First-principles data

With optB88-vdW, we obtain for GaP (gallium phosphide) (space group P63/mmc) a unit cell volume (4 atoms) of 100.7 Å³.
With DFT-r2SCAN, we obtain for Ni11P4 (space group P1) a cell volume (Z = 1) of 167.1 Å³.
With DFT-r2SCAN, we obtain for Ga5N3As2 (space group R3m) a cell volume (hexagonal axes) of 463.9 Å³, a number of atoms in the cell of 30 and a volume per atom of 15.46 Å³.
With r²SCAN+rVV10, we obtain for Ga2Sn2O3 (space group P-3) a unit cell volume of 1199 Å³, a number of formula units Z of 10 and a volume per atom of 17.13 Å³.